Q: What does r²SCAN give for double perovskite Ba2GdO6Ru?
A: The field gradient Vzz (O) is 4.98 ×10²¹ V/m², the field gradient's asymmetry (O) is 0.00, the quadrupole coupling size (O) is 3.08 MHz and the highest NQR line (O) is 0.925 MHz.

Task: estimate the r²SCAN+rVV10 result for CsCuS2SeZr (Cmcm).
Answer: mean Bader charge (Cs) 0.81 e, mean Bader charge (Cu) 0.40 e, mean Bader charge (Zr) 2.13 e, mean Bader charge (Se) -1.01 e and mean Bader charge (S) -1.16 e